Computed values

Zn5Au7Ca in Imm2 by r2SCAN meta-GGA -> bare Drude plasma energy 5.81 eV, minimum principal-axis bare plasma energy ħω_p,min 5.55 eV, plasmonic quality factor −ε1/ε2 at 633 nm 1.2, solar-weighted absorptance of an optically thick sample 23 %, luminous transmittance of a 10 nm thick film 25 %, width of the hyperbolic region 0.00 eV
wolframite-type ScTaO4 in P2/c by r2SCAN meta-GGA -> high-frequency dielectric constant 4.66, ionic dielectric constant 17.6, optical refractive index 2.16, linear birefringence 0.099, sub-bandgap reflectance 0.135, electronic polarisability 9.17 Å³ per formula unit
L12 ThRh3(111) on monoclinic Nb2O5(100) by r2SCAN+rVV10 -> minimum interfacial distance 2.22 Å, interface dipole barrier -1.35 eV
UCuFrTe3 in Cmcm by r2SCAN+rVV10 -> shortest Cu–Te bond length 2.61 Å, shortest U–Te bond length 3.02 Å, shortest Fr–Te bond length 3.85 Å
Hg2AgBS4 in Pmn2_1, S antisite on the Hg site by HSE06 hybrid DFT (remark: further charges may be stable) -> (+/2+) level relative to the valence band maximum 0.10 eV, (+/2+) level's depth below the conduction band minimum 1.54 eV, (0/+) level relative to the valence band maximum 0.43 eV, donor ionization energy (0/+) 1.21 eV
(111) Pd3CuO4 surface in Pnnm by r2SCAN+rVV10 -> surface energy σ 1.54 J/m^2
delta′-Ti2N in I41/amd by PBEsol+DMFT at 600 K -> magnetic-ion share of the DMFT DOS at the gap edge where that share is smaller (0 if gapless or if a wide band sets the gap) 0.00 %
Bi2SnRh7Te2 in C2/m by r2SCAN meta-GGA -> unscreened plasma frequency 3.82 eV, rms Fermi velocity ⟨v_F²⟩^(1/2) 4.59 ×10⁵ m/s, ρ0 × λ 16.9 ×10⁻¹⁶ Ω m², ωp,min 1.44 eV, highest plasma frequency ωp in any direction 4.57 eV, ρλ product along the best axis 11.5 ×10⁻¹⁶ Ω m²
(100) AlY5 surface in P4/mmm, terminated by half a layer of Y over Y2Al by r2SCAN meta-GGA -> displacement of surface yttrium atoms away from the middle of the slab -0.15 Å
double perovskite TaAlCa2O6, at T = 600 K by r2SCAN meta-GGA -> lattice thermal conductivity along the a axis 3.6 W m⁻¹ K⁻¹, b-axis lattice thermal conductivity 3.4 W m⁻¹ K⁻¹, lattice thermal conductivity along the c axis 3.5 W m⁻¹ K⁻¹
Fe2CoPt6 in Fmmm by r2SCAN meta-GGA -> magnetic moment 1.20 μ_B/atom
Si (silicon), substitutional In impurity next to a substitutional Ge impurity by HSE06 hybrid DFT -> pair binding energy (Fermi energy at mid-gap, positive means attraction) 0.03 eV, pair binding energy (Fermi energy at the conduction band edge, positive means attraction) 0.03 eV
YScV2O8 in I-4, -0.75% biaxial strain in the (001) plane by r2SCAN meta-GGA -> minimum optical phonon frequency ω_min at the Γ point (imaginary modes negative) 158.3 cm-1, relative permittivity εr (electronic contribution, averaged over directions) 5.058, isotropically averaged refractive index n(λ → ∞) 2.249, birefringence (ne − no) -0.126
amorphous W41Si17N42 (at.%) by r2SCAN meta-GGA (remark: a learned potential made the glass; not converged) -> thermopower at 300 K -1.3 uV/K
SnCdKBr5 in C2/c by r2SCAN+rVV10 -> computed Eg^dir 2.70 eV, computed Eg^SOC 2.49 eV
K2B2S7 in C2/c by r2SCAN meta-GGA -> elastic stiffness constant C11 40.0 GPa, elastic stiffness constant C12 12.6 GPa, elastic stiffness constant C13 19.0 GPa, elastic stiffness constant C22 26.8 GPa, elastic stiffness constant C23 13.3 GPa, elastic stiffness constant C33 50.8 GPa
LiTl2ScF6 in Fm-3m by r2SCAN meta-GGA -> heat of formation -3.12 eV per atom
CrSb2 (chromium diantimonide) in Pnn2 by DFT-LDA -> DOS within ~0.4 eV of EF 0.421 states/eV per atom, max. atomic spin moment ms 2.911 Bohr magnetons [observed: CrSb2 (phase not stated): ordered moment 1.94 μB (for Cr, 4 K, neutron diffraction)]
Ga6RhNiBa2 in R-3m by r2SCAN meta-GGA -> elastic stiffness constant C11 126 GPa, elastic stiffness constant C12 53.3 GPa, elastic stiffness constant C13 47.7 GPa, elastic stiffness constant C33 120 GPa, elastic stiffness constant C44 49.3 GPa, elastic stiffness constant C14 -19.9 GPa
SnZn5Ba2 in Cmcm by r2SCAN meta-GGA -> average Bader volume of Ba 27.1 Å^3, average Bader volume of Zn 21.6 Å^3, average Bader volume of Sn 37.3 Å^3
TiCu2Se3 in C2/m, at T = 300 K by r2SCAN meta-GGA -> lattice thermal conductivity along the a axis 2.1 W m⁻¹ K⁻¹, b-axis lattice thermal conductivity 2.9 W m⁻¹ K⁻¹, lattice thermal conductivity along the c axis 1.8 W m⁻¹ K⁻¹
Nb2HgO6 in C2/m by r2SCAN meta-GGA -> effective mass of electrons 0.97 mₑ
WTi3C4 in R-3m by r2SCAN meta-GGA -> shear modulus G 216 GPa, modulus of elasticity 521 GPa, Poisson ratio 0.20, density 7.67 g/cc, bulk modulus B 293 GPa, A^U 0.04
γ-CuMoO4 in P-1, at 300 K by r2SCAN meta-GGA -> median phonon MFP for thermal transport 29 nm, median speed of heat-carrying phonons 2.7 km/s, median relaxation time τ of the heat carriers 9.8 ps